Simulation summary

bismuth platinate [Fd-3m], mobile holes (h⁺) / r2SCAN + SOC (remark: The undoped crystal's own electrons and holes change the coefficient by 10 μV/K or more up to 10¹⁸ per cm³ at 600 K and up to 10¹⁹ at 900 K, and the second set's often at heavier doping and lower temperature too. Those values hang on the gap, and on giving electrons and holes the same relaxation time. r2SCAN usually makes a gap too narrow. HSE06 gives these bands a gap of 1.83 eV) / Seebeck coefficient (1e+18 cm⁻³ doping, 600 K) 581 uV/K / Seebeck coefficient (1e+19 cm⁻³ doping, 600 K) 420 uV/K / Seebeck coefficient (1e+20 cm⁻³ doping, 600 K) 230 uV/K / Seebeck coefficient (1e+21 cm⁻³ doping, 600 K) 83 uV/K
CaPb2WO6 [P21/c] / DFT-r2SCAN / ΔE_hull 54 meV/atom / cohesive energy 5.44 eV/atom / calculated density 8.64 g/cc / SOC-corrected formation energy -2.099 eV/atom
Ag2 Ga1 Pd4 Zn1 [P4/mmm] / PET-MAD-S 1.6 (machine-learned potential) / V/N 15.1 A^3/atom
As4 B5 Sb1 [R3m] / DFT-HSE06 (remark: doubtful: it includes the strain energy of another functional's geometry) / ΔHf 0.01 eV/atom
Cr1 I1 Se1 [Cmcm] / r2SCAN+rVV10 / average net Bader charge per Cr atom 1.25 e / average net Bader charge per Se atom -0.81 e / average net Bader charge per I atom -0.44 e
Al2 Au1 Pd9 [P4/mmm] / DFT-r2SCAN / K0 180 GPa
SrZn2Ge2 [I4/mmm] / DFT-r2SCAN / Im ε_inter at ħω = 0.5 eV 36 / Im ε_inter at ħω = 0.75 eV 24 / Im ε_inter at ħω = 1 eV 21 / Im ε_inter at ħω = 1.25 eV 13 / Im ε_inter at ħω = 1.5 eV 11 / Im ε_inter at ħω = 2 eV 8.0
Ca1 K2 O7 V2 [P-1], n-type conduction / HSE06 + SOC (remark: The electrons are so heavy that they may hop rather than move in bands, which the calculation assumes) / Seebeck coefficient (1e+18 cm⁻³ doping, 300 K) -749 uV/K / Seebeck coefficient (1e+19 cm⁻³ doping, 300 K) -551 uV/K / Seebeck coefficient (1e+20 cm⁻³ doping, 300 K) -352 uV/K / Seebeck coefficient (1e+21 cm⁻³ doping, 300 K) -151 uV/K